Simulation summary

(11-20) B5PAs3Sb surface (R3m), 5.1 Å thin film; r²SCAN+D3(BJ)-ATM (remark: doubtful); WF: 5.50 eV